Simulation summary

| Crystal | Space group | Method | Result |
|---|---|---|---|
| Te3 V2 | P-1, #2 | r2SCAN | vanadium 3d density of states at the Fermi energy per eV per vanadium atom 0.44; tellurium 5s density of states at the Fermi energy per eV per tellurium atom 0.005; tellurium 5p density of states at the Fermi energy per eV per tellurium atom 0.12 |
| Se3 Y1 Yb1 | Cmcm, #63 | r²SCAN+rVV10 | ytterbium 5d density of states at the Fermi energy per eV per ytterbium atom 0.025; ytterbium 4f density of states at the Fermi energy per eV per ytterbium atom 1.38; yttrium 4d density of states at the Fermi energy per eV per yttrium atom 0.018; selenium 4p density of states at the Fermi energy per eV per selenium atom 0.12 |
| Cu3 Ni1 Ti2 | Fddd, #70 | r2SCAN | titanium 3d density of states at the Fermi energy per eV per titanium atom 0.53; nickel 3d density of states at the Fermi energy per eV per nickel atom 0.16; copper 3d density of states at the Fermi energy per eV per copper atom 0.054 |
| Ir3 Zn8 | C2/m, #12 | r2SCAN | iridium 5d density of states at the Fermi energy per eV per iridium atom 0.32; zinc 3d density of states at the Fermi energy per eV per zinc atom 0.009 |
| Fe1 Rh4 V3 | Pmc2<sub>1</sub>, #26 | r2SCAN | vanadium 3d density of states at the Fermi energy per eV per vanadium atom 0.74; iron 3d density of states at the Fermi energy per eV per iron atom 0.22; rhodium 4d density of states at the Fermi energy per eV per rhodium atom 0.25 |
| La4 Sc1 Se8 Y3 | R-3m, #166 | r²SCAN+rVV10 | lanthanum 5d density of states at the Fermi energy per eV per lanthanum atom 0.82; lanthanum 4f density of states at the Fermi energy per eV per lanthanum atom 0.22; yttrium 4d density of states at the Fermi energy per eV per yttrium atom 0.61; scandium 3d density of states at the Fermi energy per eV per scandium atom 1.05; selenium 4p density of states at the Fermi energy per eV per selenium atom 0.070 |
| Cu2 Ge1 Hg1 Se2 Te2 | Fmm2, #42 | r²SCAN+rVV10 | selenium 4p density of states at the Fermi energy per eV per selenium atom 0.027 |
| Cr1 Nb6 V1 | I4/mmm, #139 | r2SCAN | niobium 4d density of states at the Fermi energy per eV per niobium atom 0.89; vanadium 3d density of states at the Fermi energy per eV per vanadium atom 1.31; chromium 3d density of states at the Fermi energy per eV per chromium atom 1.22 |
| Cu1 Ti4 Zn3 | P4/mmm, #123 | r2SCAN | titanium 3d density of states at the Fermi energy per eV per titanium atom 0.86; copper 3d density of states at the Fermi energy per eV per copper atom 0.14; zinc 3d density of states at the Fermi energy per eV per zinc atom 0.016 |
| C3 Mn2 Sc2 | C2/m, #12 | r2SCAN | scandium 3d density of states at the Fermi energy per eV per scandium atom 0.35; manganese 3d density of states at the Fermi energy per eV per manganese atom 0.55; carbon 2p density of states at the Fermi energy per eV per carbon atom 0.14 |
| Ba2 In3 Pd1 | Cm, #8 | r2SCAN | barium 5d density of states at the Fermi energy per eV per barium atom 0.27; palladium 4d density of states at the Fermi energy per eV per palladium atom 0.12; indium 5s density of states at the Fermi energy per eV per indium atom 0.035; indium 5p density of states at the Fermi energy per eV per indium atom 0.27 |
| TaNi15Cu4 | P4/mmm | r2SCAN | tantalum 5d density of states at the Fermi energy per eV per tantalum atom 0.39; nickel 3d density of states at the Fermi energy per eV per nickel atom 0.75; copper 3d density of states at the Fermi energy per eV per copper atom 0.24 |
| N1 Ta1 V2 | C2/m, #12 | r2SCAN | tantalum 5d density of states at the Fermi energy per eV per tantalum atom 0.37; vanadium 3d density of states at the Fermi energy per eV per vanadium atom 0.76; nitrogen 2p density of states at the Fermi energy per eV per nitrogen atom 0.076 |
| Cu2NiGeTe4 | I-42m | r²SCAN+rVV10 | copper 3d density of states at the Fermi energy per eV per copper atom 0.23; nickel 3d density of states at the Fermi energy per eV per nickel atom 1.52; germanium 4s density of states at the Fermi energy per eV per germanium atom 0.052; germanium 4p density of states at the Fermi energy per eV per germanium atom 0.14; tellurium 5s density of states at the Fermi energy per eV per tellurium atom 0.018; tellurium 5p density of states at the Fermi energy per eV per tellurium atom 0.51 |
| Co1 Ga2 Ru1 Y1 | I-4m2, #119 | r2SCAN | yttrium 4d density of states at the Fermi energy per eV per yttrium atom 0.27; cobalt 3d density of states at the Fermi energy per eV per cobalt atom 0.69; ruthenium 4d density of states at the Fermi energy per eV per ruthenium atom 0.39; gallium 4s density of states at the Fermi energy per eV per gallium atom 0.012; gallium 4p density of states at the Fermi energy per eV per gallium atom 0.23 |
| Ag2 La3 Rh1 | Cmmm, #65 | r2SCAN | lanthanum 5d density of states at the Fermi energy per eV per lanthanum atom 1.05; lanthanum 4f density of states at the Fermi energy per eV per lanthanum atom 0.12; rhodium 4d density of states at the Fermi energy per eV per rhodium atom 0.37; silver 4d density of states at the Fermi energy per eV per silver atom 0.063 |
| Pd1 Ta1 Ti3 | C2/m, #12 | r2SCAN | titanium 3d density of states at the Fermi energy per eV per titanium atom 0.87; tantalum 5d density of states at the Fermi energy per eV per tantalum atom 0.56; palladium 4d density of states at the Fermi energy per eV per palladium atom 0.16 |
| Mo1 Ni9 Sc2 | P4/mmm, #123 | r2SCAN | scandium 3d density of states at the Fermi energy per eV per scandium atom 0.030; molybdenum 4d density of states at the Fermi energy per eV per molybdenum atom 1.48; nickel 3d density of states at the Fermi energy per eV per nickel atom 0.23 |
| kappa-phase Hf<sub>9</sub>Re<sub>4</sub>B | - | r2SCAN | hafnium 5d density of states at the Fermi energy per eV per hafnium atom 0.54; rhenium 5d density of states at the Fermi energy per eV per rhenium atom 0.43; boron 2p density of states at the Fermi energy per eV per boron atom 0.059 |
| Co9 La1 Si4 | I4/mcm, #140 | r2SCAN | lanthanum 5d density of states at the Fermi energy per eV per lanthanum atom 0.36; lanthanum 4f density of states at the Fermi energy per eV per lanthanum atom 0.034; cobalt 3d density of states at the Fermi energy per eV per cobalt atom 0.40; silicon 3p density of states at the Fermi energy per eV per silicon atom 0.23 |
| Ti8MoSb2 | Immm | r2SCAN | titanium 3d density of states at the Fermi energy per eV per titanium atom 0.75; molybdenum 4d density of states at the Fermi energy per eV per molybdenum atom 0.26; antimony 5s density of states at the Fermi energy per eV per antimony atom 0.008; antimony 5p density of states at the Fermi energy per eV per antimony atom 0.058 |
| Ca2Pt2O7 | Fd-3m | r2SCAN | calcium 3d density of states at the Fermi energy per eV per calcium atom 0.076; platinum 5d density of states at the Fermi energy per eV per platinum atom 0.54; oxygen 2p density of states at the Fermi energy per eV per oxygen atom 0.58 |
| inverse perovskite Pr<sub>3</sub>InN | - | r²SCAN+rVV10 | praseodymium 5d density of states at the Fermi energy per eV per praseodymium atom 0.55; indium 5s density of states at the Fermi energy per eV per indium atom 0.00; indium 5p density of states at the Fermi energy per eV per indium atom 0.014; nitrogen 2p density of states at the Fermi energy per eV per nitrogen atom 0.047 |
| Co12 Nd2 P7 | P-6, #174 | r2SCAN | neodymium 5d density of states at the Fermi energy per eV per neodymium atom 0.36; cobalt 3d density of states at the Fermi energy per eV per cobalt atom 0.44; phosphorus 3p density of states at the Fermi energy per eV per phosphorus atom 0.20 |